Simulation summary

| Compound | Space group | Method | Result |
|---|---|---|---|
| Sn3CdSSe3 | R3m | HISS | unit cell volume (hexagonal axes) 639.5 Å³; number of atoms in the cell 24 |
| Ho4Ga3Ge | Pmm2 | r2SCAN | unit cell volume (8 atoms) 183.3 Å³ |
| In$_2$PSb | P3m1 | PBE | volume of the conventional unit cell 125.1 Å³; number of formula units Z 1 |
| MgZnHgO3 | P2/m | GAM | unit cell volume (12 atoms) 154.5 Å³ |
| Bi$_2$HgPb$_5$ | Pmm2 | r²SCAN+rVV10 | cell volume V (8 atoms) 244.1 Å³; volume per atom 30.51 Å³ |
| C6H11I3N2 | P-1 | r²SCAN+rVV10 | volume of the conventional unit cell (44 atoms) 590.5 Å³ |
| K$_3$O$_7$Si$_2$V | Cmcm | PBE+U | unit cell volume 742.6 Å³; number of atoms in the cell 52; volume per atom 14.28 Å³ |
| Cu2NiSn | F-43m | MACE-MPA-0 (machine-learned potential) | cell volume 221.2 Å³; number of atoms in the cell 16; volume per atom 13.82 Å³ |
| Ga2SbP | P-4m2 | HSE06 | volume of the conventional unit cell 97.64 Å³; number of formula units Z 1 |
| ordered Ta$_{0.75}$Nb$_{0.25}$ | Cmmm | r2SCAN | unit cell volume 145.1 Å³; number of atoms in the cell 8 |
| C$_{12}$H$_8$O$_4$S$_4$ | C222$_1$ | rVV10 | unit cell volume (112 atoms) 1207 Å³ |
| CeRuAsO | P4/nmm | PET-OMat-S (machine-learned potential) | unit cell volume 136.1 Å³; number of formula units Z 2 |